Calculated properties

Be1 Cu2 Ge1 S4 in I4̄2m by r2SCAN meta-GGA -> electron effective mass for density of states calculations 0.79 m_0, NC (300 K) 1.8e+19 cm^-3, splitting between the lowest and second-lowest conduction bands 1.13 eV, effective hole mass 0.74 m_0, mdh* 1.5 m_0, valence-band effective DOS at 300 K 4.8e+19 cm^-3
C₄H₁₂Cl₃CuN₂ in C2/c by r2SCAN+rVV10 -> electron effective mass for density of states calculations 0.86 m_0, NC (300 K) 2e+19 cm^-3, splitting between the lowest and second-lowest conduction bands 0.52 eV, effective hole mass 34 m_0, mdh* 22 m_0, valence-band effective DOS at 300 K 2.5e+21 cm^-3
Cl6 Fr2 Rb1 Sc1 in Fm3̄m by r2SCAN+rVV10 -> electron effective mass for density of states calculations 8.1 m_0, NC (300 K) 5.8e+20 cm^-3, splitting between the lowest and second-lowest conduction bands 0.00 eV, effective hole mass 3.8 m_0, mdh* 13 m_0, valence-band effective DOS at 300 K 1.1e+21 cm^-3
ordered Hg₀.₅Cd₀.₅S in R3̄m by r2SCAN+rVV10 -> electron effective mass for density of states calculations 0.24 m_0, NC (300 K) 2.9e+18 cm^-3, splitting between the lowest and second-lowest conduction bands 3.31 eV, effective hole mass 0.71 m_0, mdh* 4.5 m_0, valence-band effective DOS at 300 K 2.4e+20 cm^-3
RbBiAuCl6 in C2 by r2SCAN+rVV10 -> electron effective mass for density of states calculations 7.8 m_0, NC (300 K) 5.5e+20 cm^-3, E(next same-spin CB) − E(lowest CB) 2.47 eV, effective hole mass 20 m_0, mdh* 13 m_0, valence-band effective DOS at 300 K 1.1e+21 cm^-3
Gd3 O24 Y13 in P1 by r2SCAN meta-GGA -> electron effective mass for density of states calculations 0.47 m_0, NC (300 K) 8e+18 cm^-3, E(next same-spin CB) − E(lowest CB) 0.44 eV, separation between Ec↑ and Ec↓ 0.03 eV, effective hole mass 6.9 m_0, mdh* 6.4 m_0
YMgInS4 in Imma by r2SCAN meta-GGA -> electron effective mass for density of states calculations 0.22 m_0, NC (300 K) 2.6e+18 cm^-3, splitting between the lowest and second-lowest conduction bands 1.01 eV, effective hole mass 1.1 m_0, mdh* 1.9 m_0, valence-band effective DOS at 300 K 6.6e+19 cm^-3
neptunium(III) chloride (NpCl₃) in P6₃/m by r2SCAN+rVV10 -> electron effective mass for density of states calculations 37 m_0, NC (300 K) 5.8e+21 cm^-3, E(next same-spin CB) − E(lowest CB) 0.00 eV, mdh* 36 m_0, valence-band effective DOS at 300 K 5.4e+21 cm^-3, valence-band separation Ev1 − Ev2 within the VBM spin channel 0.00 eV
Ba2 Hf1 O6 Ti1 in Fm3̄m by r2SCAN meta-GGA -> electron effective mass for density of states calculations 3.0 m_0, NC (300 K) 1.3e+20 cm^-3, splitting between the lowest and second-lowest conduction bands 0.00 eV, effective hole mass 2.0 m_0, mdh* 6.8 m_0, valence-band effective DOS at 300 K 4.4e+20 cm^-3
Rb5LiO2Se in P4/mmm by r2SCAN+rVV10 -> electron effective mass for density of states calculations 0.43 m_0, NC (300 K) 7.1e+18 cm^-3, splitting between the lowest and second-lowest conduction bands 2.04 eV, effective hole mass 2.8 m_0, mdh* 8.4 m_0, valence-band effective DOS at 300 K 6.1e+20 cm^-3
K2 Li14 O14 Zr3 in Immm by r2SCAN meta-GGA -> electron effective mass for density of states calculations 1.0 m_0, NC (300 K) 2.6e+19 cm^-3, splitting between the lowest and second-lowest conduction bands 0.04 eV, effective hole mass 2.8 m_0, mdh* 4.9 m_0, valence-band effective DOS at 300 K 2.7e+20 cm^-3
Cs1 Cu1 H6 Pt1 in P312 by r2SCAN meta-GGA -> electron effective mass for density of states calculations 1.4 m_0, NC (300 K) 4.1e+19 cm^-3, splitting between the lowest and second-lowest conduction bands 2.11 eV, effective hole mass 0.88 m_0, mdh* 1.8 m_0, valence-band effective DOS at 300 K 6.2e+19 cm^-3
Br3 Co1 Rb1 in P6₃/mmc by r2SCAN+U+rVV10 -> electron effective mass for density of states calculations 11 m_0, NC (300 K) 9.5e+20 cm^-3, E(next same-spin CB) − E(lowest CB) 0.00 eV, effective hole mass 2.1 m_0, mdh* 5.7 m_0, valence-band effective DOS at 300 K 3.4e+20 cm^-3
F2 La1 Nd1 S2 in P4mm by r2SCAN meta-GGA -> electron effective mass for density of states calculations 0.49 m_0, NC (300 K) 8.5e+18 cm^-3, splitting between the lowest and second-lowest conduction bands 1.36 eV, effective hole mass 1.3 m_0, mdh* 3.8 m_0, valence-band effective DOS at 300 K 1.9e+20 cm^-3
Cl5 F1 Tl2 V1 in I4mm by r2SCAN+U+rVV10 -> electron effective mass for density of states calculations 4.4 m_0, NC (300 K) 2.3e+20 cm^-3, E(next same-spin CB) − E(lowest CB) 0.00 eV, effective hole mass 1.5 m_0, mdh* 2.1 m_0, valence-band effective DOS at 300 K 7.8e+19 cm^-3
ordered Mg₀.₅Hg₀.₅Br₂ in R3̄m by r2SCAN+rVV10 -> electron effective mass for density of states calculations 1.0 m_0, NC (300 K) 2.6e+19 cm^-3, splitting between the lowest and second-lowest conduction bands 2.35 eV, effective hole mass 2.3 m_0, mdh* 4.7 m_0, valence-band effective DOS at 300 K 2.6e+20 cm^-3